Calculated properties

When GeH3BrClF in Pnma is calculated with rVV10, the unit-cell volume (28 atoms) is 526.7 Å³ and the volume per atom is 18.81 Å³.